MACE-MPA-0 (machine-learned potential) predicts that CrRbCs$_2$F$_6$ (Fm$\bar{3}$m) has an average volume per atom of 21.0 Å³/atom. DFT-r2SCAN gives Al$_4$IrBa (Pmma) an ε″ (interband, 0.5 eV) of 29, an ε″ (interband, 0.75 eV) of 20, an ε″ (interband, 1 eV) of 19, an ε″ (interband, 1.25 eV) of 18, an ε″ (interband, 1.5 eV) of 21 and an ε″ (interband, 2 eV) of 17. r²SCAN+U predicts that SnNiO$_3$ (R3c) has an average volume per atom of 11.0 Å³/atom. DFT-r2SCAN predicts that Al$_3$Ni$_{12}$Sb (P4/mmm) has an average volume per atom of 11.4 Å³/atom. r²SCAN+rVV10 predicts that Sr3RhSb2 (Pnma) has a Sr 4d PDOS at E$_F$ (states/eV/Sr atom) of 0.17, a Rh 4d PDOS at E$_F$ (states/eV/Rh atom) of 0.95, a Sb 5s PDOS at E$_F$ (states/eV/Sb atom) of 0.014 and a Sb 5p PDOS at E$_F$ (states/eV/Sb atom) of 0.37. DFT-r2SCAN predicts that Ti2TaCo3 (P4/mmm) has an average Bader volume per Ti atom of 9.9 Å3, an average Bader volume per Ta atom of 14.9 Å3 and an average Bader volume per Co atom of 15.9 Å3. DFT-r2SCAN predicts that the (001) face of beta-FeB (Pnma) (7.9 Å thick layer) has a magnetic moment of 1.04 μB/atom. r²SCAN+U+rVV10 gives calcite-type VBO$_3$ (R$\bar{3}$c) a theoretical band gap of 1.11 eV.